Zr₆MnIn₂ (space group P6̄2m, hexagonal) by PET-OMat-S (machine-learned potential) -> cell volume 195.2 Å³, number of atoms in the cell 9